First-principles data

## theta-aluminum(III) oxide, Si_Al-v_Al pair
HSE06 results
remark: the host may rearrange around Si_Al–v_Al(0); the host may rearrange around Si_Al–v_Al(-1)
transition level above valence band (0/-1): 1.23 eV
transition level below conduction band (0/-1): 5.34 eV

## CaPtSn2 (space group Cmcm)
r2SCAN results
reflectance (450 nm): 53 %
reflectance (550 nm): 53 %
reflectance (633 nm): 50 %
reflectance (650 nm): 49 %

## Ti4CN3 (space group I4/mmm), gap: HSE06, wavelength: 248, period: 100, width: 30, height: 150
Meep, on r2SCAN results
wire-grid extinction ratio at 248 nm: 44.0 dB
wire-grid transmittance at 248 nm: 41 %

## GaAl₃Sb₃As (space group Pmm2), -1.5% biaxial strain in the (100) plane
SevenNet-l3i5 (machine-learned potential) results
remark: without LO-TO splitting
top optical phonon: 312 cm⁻¹

## Rh2FeSb (space group I4/mmm), (001) surface, ending in half a plane of FeSb over 2 Rh
r2SCAN results
work function: 4.30 eV

## BaSrPdAl (space group R3m)
r2SCAN+rVV10 results
resistivity times mean free path along worst axis: 46.9 ×10⁻¹⁶ Ω m²
spin polarisation of current: -35 %

## RhAsP (space group P2₁/c)
r2SCAN shifted to the HSE06 gap results
calculated onset above band gap: 0.58 eV
onset of direct absorption at 10 per μm: 1.27 eV
direct absorption at 589 nm: 32 per μm
efficiency of an ideal solar cell 0.5 μm thick by direct absorption: 11.0 %

## ditantalum pentoxide (space group Pbam), electrons
HSE06+SOC results
Seebeck coefficient at 900 K (doping 1e+18 per cm³): -679 μV/K
Seebeck coefficient at 900 K (doping 1e+19 per cm³): -481 μV/K
Seebeck coefficient at 900 K (doping 1e+20 per cm³): -288 μV/K
Seebeck coefficient at 900 K (doping 1e+21 per cm³): -125 μV/K

## TiAl (101) bonded to LaScO₃ (001) (orthorhombic perovskite structure)
r2SCAN+rVV10 results
remark: this method failed a lab check: a work of adhesion's change between two substrates
work of separation: 1.75 J/m²
work of adhesion (at most twice the metal's surface energy): 1.75 J/m²
contact angle: 98 degrees

## Li3Sr2Sn5 (space group Ibam), (001) surface
r2SCAN results
work function: 3.82 eV

## Mn₅S₈ (space group F-43m)
r2SCAN+rVV10 results
net moment: 0.69 μB per atom

## CaTa₄O₈ (space group Cm)
r2SCAN results
remark: metallic, and in good metals electrons carry most of the heat
bulk over shear modulus: 1.70
longitudinal sound speed: 6.12 km/s
transverse sound speed: 3.52 km/s
mean sound speed: 3.90 km/s
Debye temperature: 505 K
minimum lattice thermal conductivity: 1.4 W/(m K)

## Al₄AsSbBi₂ (space group P2/m), at 2 GPa
HSE06 results
density of states within about 0.2 eV of the Fermi level: 0.365 states/eV per atom

## elemental silicon (space group Pm-3m)
PBEsol results
density of states within about 0.2 eV of the Fermi level: 0.421 states/eV per atom
shear modulus (Hill average): 23.41 GPa
Young's modulus (Hill average): 65.42 GPa
elastic constant C11: 203.9 GPa
elastic constant C12: 57.18 GPa
elastic constant C44: 8.12 GPa
experiment: Si (Fd-3m): shear modulus 68.9 GPa, Young's modulus 160 GPa (298 K)

## HgZn₅S₄Te₂ (space group R3), +3% shear strain between [11-20] and [0001]
HSE06 results
lowest optical phonon at the zone centre (negative if imaginary): 42.23 cm⁻¹

## Mn₄GaGeC₂ (space group P-6m2), neutral v_C, C-rich
r2SCAN results
unrelaxed formation energy: 0.49 eV
change of net moment: 3.5 μB

## Hf2Pt2InSb (space group Fdd2)
r2SCAN results
calculated widest gap near the Fermi level: 1.013 eV
calculated gap between filled and empty levels: 1.013 eV

## TiRh₃In₂ (space group P4/mmm)
PBEsol results
lowest optical phonon at the zone centre (negative if imaginary): 79.81 cm⁻¹
resistivity from phonons at 300 K (in the basal plane): 34.46 μΩ cm
resistivity from phonons at 300 K (along c): 14.71 μΩ cm
electron-phonon coupling constant λ: 0.260
electrons' mean free path at 300 K: 8.797 nm

## V₃C (space group Pnma), (010) face, 9.8 Å film
LDA results
remark: doubtful: it includes the strain energy of another functional's geometry
surface energy: 3.62 J/m²

## BaZn2Hf2O7 (space group I4/mmm)
r2SCAN results
nearest neighbours (Hf–O): 2.06 Å
nearest neighbours (Zn–O): 2.10 Å
nearest neighbours (Ba–O): 2.95 Å

## C₁₆H₁₈Cu₃N₂O₁₈P₄ (space group P-1)
r2SCAN+rVV10 results
energy above hull: 209 meV/atom
cohesive energy: 4.95 eV/atom
density: 2.36 g/cm³

## Y₂CBr₂ (space group R-3m), sheet, 3 layers
r2SCAN+D3(BJ) results
surface electron affinity: 4.69 eV

## V2Au (space group C2/m)
PET-OMat-S (machine-learned potential) results
bulk modulus: 156 GPa

## Si5H8Cl4 (space group I-4)
r2SCAN+SOC results
valence spin splitting: 0.00 meV
conduction spin splitting: 0.00 meV